First-principles data

## SrCd2As2 (strontium cadmium arsenide) [C2/m, monoclinic]
PBE results
volume: 26 Å³/atom

## Ga3Ge4Te4Tl [P1, triclinic], Pb_Ga (site 2 of 3), 1 in 6
PBE+D3(BJ) results
lattice constant a: 4.172 Å
lattice constant b: 7.176 Å
lattice constant c: 11.98 Å
mean distance from the doped site to its 4 nearest neighbours: 2.904 Å
change in volume per atom: 2.454 %

## I2La3Si2 [Immm, orthorhombic]
r²SCAN+rVV10 results
volume: 32 Å³/atom

## NaCoO2 [Pna21]
r²SCAN+rVV10 results
energy of formation: -1.4 eV/atom